{"formula": "largely disordered Mg3Hf/a-Al2O3, interfacial oxygen 7 nm⁻²", "xc": "r2SCAN with HSE06 band edges", "remark": "a learned potential made the glass; doubtful", "Schottky barrier to the valence band [eV]": 5.10}